Calculated properties

At the DFT-LDA level, wolframite-type MnMoO4 (P2/c) shows a unit cell volume (Z = 2) of 114.1 Å³.
According to DFT (r2SCAN), Ca2MnGaS5 (Cmc21, orthorhombic) has a unit cell volume of 752.4 Å³ and a number of formula units Z of 4.
At the DFT (r2SCAN) level, PtCu2Zn (P4/mmm, tetragonal) shows a unit cell volume of 51.48 Å³ and a number of atoms in the cell of 4.
At the DFT (r2SCAN) level, Zr8Se3S (Imm2) shows a unit cell volume of 517.6 Å³ and a number of formula units Z of 2.
According to r2SCAN+U, Ra2NbWO6 (Fm-3m, cubic) has a unit cell volume of 574.4 Å³ and a number of atoms in the cell of 40.
According to DFT (r2SCAN), La2CuAlO6 (R-3, rhombohedral) has a unit cell volume (hexagonal axes, Z = 3) of 339.0 Å³.
At the DFT-LDA level, manganese(II) bromide (C2/m, monoclinic) shows a unit cell volume of 146.7 Å³, a number of formula units Z of 2 and a volume per atom of 24.45 Å³.
At the hybrid DFT (HSE06) level, AuCd5 (P-62m, hexagonal) shows a unit cell volume (Z = 1) of 123.0 Å³.
At the DFT (r2SCAN) level, Ta2FeCo5B2 (P4/mbm, tetragonal) shows a unit cell volume of 217.4 Å³ and a number of formula units Z of 2.
At the PET-OMat-S (machine-learned potential) level, MgTiCuIn (P4mm, tetragonal) shows a unit cell volume (4 atoms) of 71.49 Å³.
At the DFT (r2SCAN) level, Sr2Cu3Sn (R-3m, rhombohedral) shows a unit cell volume (hexagonal axes) of 387.3 Å³, a number of atoms in the cell of 18 and a volume per atom of 21.52 Å³.
According to r2SCAN+rVV10, C8H16Au2N8Pt (P-1, triclinic) has a unit cell volume (Z = 1) of 362.2 Å³ and a volume per atom of 10.35 Å³.
According to hybrid DFT (HSE06), CaAl2S4 (I-4) has a unit cell volume of 329.3 Å³ and a number of formula units Z of 2.
According to PET-OMat-S (machine-learned potential), La3FeO6 (Cmc21, orthorhombic) has a unit cell volume of 643.6 Å³, a number of formula units Z of 4 and a volume per atom of 16.09 Å³.
At the DFT (r2SCAN) level, HfTiCu4Al2 (P4/mmm, tetragonal) shows a unit cell volume (8 atoms) of 112.0 Å³ and a volume per atom of 14.00 Å³.
According to DFT (r2SCAN), Ba2Zn3Se5 (I4/mmm) has a unit cell volume (20 atoms) of 627.0 Å³.